Simulation summary

LaPtAg2 (Cmcm); r²SCAN; spectral width of the hyperbolic regime 0.00 eV; mean interband ε″ (800–2500 nm) 28
Ti3WRh2 (P4/mmm); r²SCAN; spectral width of the hyperbolic regime 0.00 eV; mean interband ε″ (800–2500 nm) 49